Calculated properties

Task: estimate the r2SCAN result for monoclinic ErLiO8W2 in P2/c.
Answer: highest polar longitudinal frequency 936 cm-1

Q: What does r2SCAN+rVV10 give for monoclinic CsCuMnSe3 in P21/m?
A: The field gradient Vzz (Cs) is -9.22 ×10²¹ V/m², the field gradient's asymmetry (Cs) is 0.85, the quadrupole coupling size (Cs) is 0.764 MHz, the highest NQR line (Cs) is 0.151 MHz, the field gradient Vzz (Cu) is 2.00 ×10²¹ V/m² and the field gradient's asymmetry (Cu) is 0.84.

Q: What does LDA give for orthorhombic thiourea (CH4N2S) in P21212 (at 0.5 GPa)?
A: The volume is 9.4 Å³/atom.

Q: What does r2SCAN+U give for K2FeNpO6 in Fm-3m?
A: The nearest neighbours (Np–O) is 2.02 Å, the nearest neighbours (Fe–O) is 2.03 Å and the nearest neighbours (K–O) is 2.87 Å.

Q: What does r2SCAN give for tetragonal Cu3La2NiSi4 in P-4m2?
A: The formation energy is -0.65 eV/atom.

Q: What does r2SCAN+rVV10 give for orthorhombic Cl5PdRa in Immm?
A: The energy above hull is 0.0 meV/atom, the cohesive energy is 3.48 eV/atom and the density is 4.64 g/cm³.

Task: estimate the r2SCAN result for the (010) orthorhombic CsNO3Os surface in Pnma (3.6 Å thick film).
Answer: surface energy 0.16 J/m2

Q: What does r2SCAN with HSE06 band edges give for copper-site chromium (Cr_Cu) in tetragonal copper(I) sulfide (at the chemical potential limit most favorable to the defect)?
A: The formation energy with Fermi level at valence band top (charge +3) is 1.88 eV, the formation energy with Fermi level at valence band top (charge +2) is 1.37 eV, the formation energy with Fermi level at valence band top (charge +1) is 1.03 eV, the formation energy with Fermi level at valence band top (charge 0) is 1.99 eV and the formation energy with Fermi level at valence band top (charge -1) is 4.27 eV.

Q: What does HSE06 give for the (111) surface of ZnSc2S4 in Fd-3m (ending in half a plane of Sc over Zn, from the bulk band edges)?
A: The surface ionization energy is 5.16 eV.

Q: What does r2SCAN give for hexagonal O3RaTc in P63/mmc?
A: The electron mass (in the ab plane) is 9.5 m_e and the electron mass (along c) is 0.66 m_e.

Q: What does r2SCAN give for CaPtPb in Pnma?
A: The formation energy is -0.80 eV/atom.

Task: estimate the SevenNet-0 (machine-learned potential) result for orthorhombic ordered Mg1.5Cd0.5InBi in Fmmm.
Answer: volume 26.1 Å³/atom

Task: estimate the LDA result for monoclinic AgCu3S8Sb4 in Pm (remark: doubtful: it includes the strain energy of another functional's geometry).
Answer: energy of mixing from CuSbS2 and AgSbS2 in the Pnma structure 3.359 meV/atom

Task: estimate the r2SCAN+U result for triclinic MnNpO5Pb in P-1.
Answer: effective density of valence states at 300 K 3.3e+20 per cm³, distance to the next valence band of its spin 0.01 eV and distance to the valence top of the other spin 1.04 eV

Task: estimate the r2SCAN result for cubic Cr4NbSn in F-43m.
Answer: plasma frequency 4.38 eV, rms Fermi velocity 4.30 ×10⁵ m/s and resistivity times mean free path 11.2 ×10⁻¹⁶ Ω m²

Q: What does r2SCAN give for hexagonal pentacopper silicide (Cu5Si) in P-62m?
A: The resistivity at 300 K (a) is 8.2 μΩ cm and the resistivity at 300 K (c) is 5.0 μΩ cm.

Q: What does LDA give for tetragonal Ta3VW4 in P4/mmm?
A: The density of states within about 0.2 eV of the Fermi level is 0.734 states/eV per atom.

Q: What does r2SCAN+rVV10 give for rhombohedral I6In2MgPb in R3?
A: The energy above hull is 79 meV/atom, the cohesive energy is 2.61 eV/atom, the density is 4.97 g/cm³ and the formation energy with spin-orbit coupling is -0.678 eV/atom.

Task: estimate the r2SCAN+rVV10 shifted to the HSE06 gap result for monoclinic Ag2BaS2Se2Si in C2.
Answer: calculated onset above band gap 1.25 eV, onset of direct absorption at 10 per μm 3.39 eV, direct absorption at 589 nm 0.00 per μm and efficiency of an ideal solar cell 0.5 μm thick by direct absorption 3.7 %

Task: estimate the Ziman's formula (on r2SCAN's electron-phonon coupling, with PBEsol's spin-orbit correction) result for La3Th2As5 in I4/mmm (spin-orbit: if heavy).
Answer: rise of the phonon-limited resistivity with temperature at 300 K in r2SCAN, with any correction for spin-orbit coupling 0.355 % per K

Q: What does r2SCAN give for hexagonal GaPtV in P63/mmc (remark: not the ground state; doubtful)?
A: The volume is 14.3 Å³/atom.

Task: estimate the r2SCAN result for tetragonal AuPd15Ti4 in P4/mmm.
Answer: formation energy -0.57 eV/atom

Q: What does PBEsol give for orthorhombic Al2Ga2N3Sb in Amm2 (remark: doubtful)?
A: The density of states within about 0.2 eV of the Fermi level is 0.225 states/eV per atom.

Task: estimate the r2SCAN+rVV10 result for the (11-1) surface of BiInS2 in P21/m.
Answer: surface energy 0.29 J/m2